Simulation summary

formula  space group  functional  remark  net moment [μB/formula unit]
MnGa₄  Im-3m, no. 229  vdW-DF-cx  in its own antiferromagnetic order  0.00